DFT results

Task: estimate the r²SCAN result for WCo$_{4}$NiSi$_{9}$ (R3m).
Answer: unit cell volume (hexagonal axes) 582.1 Å³ and number of atoms in the cell 45

Q: What does PET-OMAD-S (machine-learned potential) give for Y$_{2}$Sc$_{2}$AlIn$_{3}$N$_{8}$ (P2)?
A: The unit cell volume is 195.7 Å³ and the number of formula units Z is 1.

Task: estimate the r2SCAN+rVV10 result for rock-salt PbSe (Fm-3m).
Answer: unit cell volume (Z = 4) 230.8 Å³ and volume per atom 28.85 Å³

Task: estimate the PBEsol result for GeCO$_{4}$ (I$\bar{4}$).
Answer: unit cell volume (12 atoms) 132.2 Å³ and volume per atom 11.01 Å³

Task: estimate the PBEsol result for CdHg$_{3}$TeSe$_{3}$ (Cm).
Answer: unit cell volume 480.3 Å³ and number of formula units Z 2

Q: What does r²SCAN give for CaFeAs$_{2}$ (P4/nmm)?
A: The unit cell volume (8 atoms) is 159.8 Å³.

Task: estimate the r2SCAN+U result for VReCl$_{6}$ (P$\bar{3}$1m).
Answer: unit cell volume 209.7 Å³ and number of atoms in the cell 8

Q: What does PBEsol give for La$_{2}$Cu$_{2}$GeZn (P$\bar{6}$m2)?
A: The unit cell volume (Z = 1) is 127.8 Å³.

Task: estimate the PET-MAD-S 1.6 (machine-learned potential) result for In$_{6}$GaSb$_{7}$ (R3m).
Answer: unit cell volume (hexagonal axes, 42 atoms) 1433 Å³

Task: estimate the r2SCAN+U result for LiFeF$_{5}$ (C2/c).
Answer: unit cell volume (Z = 4) 324.5 Å³

Q: What does r²SCAN give for Rb$_{3}$Ag (P$\bar{3}$)?
A: The unit cell volume (Z = 9) is 2629 Å³ and the volume per atom is 73.03 Å³.

Q: What does PBE give for TbAgZn (Pnma)?
A: The unit cell volume is 254.6 Å³ and the number of formula units Z is 4.

Q: What does PET-OMat-S (machine-learned potential) give for LaTaO$_{4}$ (lanthanum tantalate) (I4$_{1}$/a)?
A: The unit cell volume (Z = 4) is 345.9 Å³.

Task: estimate the PBE result for HfTi$_{3}$O$_{8}$ (C222).
Answer: unit cell volume 295.5 Å³, number of formula units Z 2 and volume per atom 12.31 Å³

Q: What does r²SCAN give for PtCd$_{2}$ (Fm$\bar{3}$m)?
A: The unit cell volume is 259.8 Å³, the number of formula units Z is 4 and the volume per atom is 21.65 Å³.

Q: What does r2SCAN+rVV10 give for ordered Sn$_{0.25}$Ge$_{0.75}$Se (Pm$\bar{3}$m)?
A: The unit cell volume is 185.1 Å³ and the number of atoms in the cell is 8.

Task: estimate the r2SCAN+rVV10 result for HBO$_{2}$ (metaboric acid) (Pna2$_{1}$).
Answer: unit cell volume (16 atoms) 107.8 Å³

Task: estimate the HSE06 result for Sr$_{2}$Ir$_{2}$GaSi (P4mm).
Answer: unit cell volume 140.0 Å³ and number of formula units Z 1

Task: estimate the r²SCAN result for Ruddlesden-Popper Ba2SnO4 (I4/mmm).
Answer: unit cell volume (14 atoms) 230.2 Å³

Task: estimate the PBE result for Mg$_{2}$NiSi (P6$_{3}$/mmc).
Answer: unit cell volume 138.9 Å³, number of formula units Z 2 and volume per atom 17.36 Å³

Task: estimate the SevenNet-l3i5 (machine-learned potential) result for Ce2CuO4 (I4/mmm).
Answer: unit cell volume (14 atoms) 188.4 Å³ and volume per atom 13.46 Å³

Q: What does r2SCAN+rVV10 give for SbTeCl (P6$_{3}$mc)?
A: The unit cell volume (6 atoms) is 187.2 Å³.

Task: estimate the r²SCAN result for Rb$_{2}$NbO$_{3}$F (I4mm).
Answer: unit cell volume (Z = 2) 232.0 Å³ and volume per atom 16.57 Å³

Task: estimate the PET-OMAD-S (machine-learned potential) result for Pb3SSeTe (P3m1, no. 156).
Answer: unit cell volume (Z = 1) 174.4 Å³ and volume per atom 29.07 Å³